DFT results

Compound, Space group, System, Theory, Remark, Result
Fe2PtGa, "P4/mmm, no. 123", -, r²SCAN with spin–orbit coupling, -, total spin magnetisation (μ₀M_spin) 1.23 T
Ca2Ir5SnSi2, P4/mbm, -, r²SCAN, -, ρ × λ (worst axis) 43.9 ×10⁻¹⁶ Ω m²
ThZr2Fe9, R-3m, -, r²SCAN, -, largest atom-resolved magnetic moment 2.63 μB; μ_0M 1.18 T; abs((N_↑ − N_↓)/(N_↑ + N_↓)) at E_F 26 %; energy change from FM to the most stable non-FM ordering 103 meV per magnetic atom
TaAuAl, "P6_3/mmc, no. 194", -, HSE12, -, wavenumber of the lowest-lying optical phonon at the Brillouin zone centre (negative if imaginary) 59.96 cm⁻¹
AgIn3Sb2Te2, "C2, no. 5", -, r²SCAN+rVV10, -, E_f -0.2 eV/atom
CaVO3(001), "P-1, no. 2", "Ca termination above 3 O, from the bulk band edges", r²SCAN+U, -, surface ionization potential 3.0 eV
CuPdIrS4, Imma, -, r²SCAN, -, "ε″ (interband, 3 eV) 12; ε″ (interband, 5 eV) 6.3"
Ti3VIr2, "P-3m1, no. 164", -, r²SCAN, -, "free-carrier plasma frequency 3.40 eV; root-mean-square Fermi velocity 3.22 ×10⁵ m/s; ρλ 16.2 ×10⁻¹⁶ Ω m²; smallest principal plasma frequency 3.37 eV; ω_p,max 3.42 eV; ρ_0λ along the best axis 15.5 ×10⁻¹⁶ Ω m²"
Ca2Rh2Ga3Sn, Cm, -, r²SCAN, -, "real part of the dielectric function at 633 nm -4.1; optical dielectric constant (imaginary part, 633 nm) 11"
Ta2ZnC, P63/mmc, -, r²SCAN, -, E_f -0.4 eV/atom
B-Nb2O5, -, "O vacancy (V(O)), site 8f at 0.11 0.45 0.97", DD-RSH-CAM, further charges may be stable, charge-state transition level (2+/1+) referenced to the VBM 3.91 eV; charge-state transition level (2+/1+) under the CBM 0.99 eV
Ba3P4(110)/CuGaO2(01-12) stack, -, -, r²SCAN+rVV10, -, work of separation 0.83 J m⁻²; shortest interfacial contact distance 2.45 Å; interfacial dipole -1.27 eV
SrCuP, "P-6m2, no. 187", -, HSE06, -, cell volume per atom 21 Å³ per atom
K3GaBi2, "Ibam, no. 72", -, r²SCAN+rVV10, -, E_f -0.4 eV/atom
In6S2OSe6, "Imm2, no. 44", -, SevenNet-0 (machine-learned potential), -, bulk modulus B 16 GPa
ordered Rb3As0.5P0.5, "P-6m2, no. 187", -, r²SCAN+rVV10, -, electron density-of-states effective mass 0.15 m0; N_C (300 K) 1.5e+18 cm⁻³; energy offset of the second conduction band from the first 2.17 eV; hole effective mass 2.6 m0; DOS effective mass m*_DOS (holes) 5.1 m0; N_v at 300 K 2.9e+20 cm⁻³